Formula, Symmetry, Theory, Result
Gd2Cu2Pb, P4/mbm, PBE+U, unit-cell volume (10 atoms) 227.3 Å³
D03-ordered Fe3Al, -, vdW-DF2, unit-cell volume 199.2 Å³; number of formula units Z 4
Cu2HgPbS3Se, Cm, PBEsol, unit-cell volume (16 atoms) 359.6 Å³
Ni11S24, P2/m, r²SCAN, unit-cell volume (35 atoms) 555.1 Å³
GaPO4, I-4, r²SCAN, unit-cell volume (12 atoms) 179.4 Å³; volume per atom 14.95 Å³
Au2ZnSnS4, I-42m, PBEsol, unit-cell volume (16 atoms) 353.5 Å³; volume per atom 22.09 Å³
Ni5Au2Sb, I4/mmm, PBEsol, unit-cell volume (16 atoms) 209.2 Å³
Pd2Be9Zn, P-4m2, r²SCAN, unit-cell volume 111.8 Å³; number of formula units Z 1
half-Heusler ZrPtPb, -, AM05, unit-cell volume (12 atoms) 266.4 Å³
TaO2, P-3m1, SCAN+rVV10, unit-cell volume 37.00 Å³; number of formula units Z 1; volume per atom 12.33 Å³
Ba2BiTaO6, C2/m, MACE-MPA-0 (machine-learned potential), unit-cell volume 326.3 Å³; number of formula units Z 2; volume per atom 16.32 Å³
ThGaAl, P6_3/mmc, r²SCAN, unit-cell volume (6 atoms) 136.4 Å³